Calculated properties

La3Rh2PtIn3 [No. 189]; r²SCAN; interband ε2 averaged over 800–2500 nm 36
CoP4O12 [No. 2]; r2SCAN+U; energy above the hull (EAH) 76 meV/atom; volumetric mass density 2.99 g/cm^3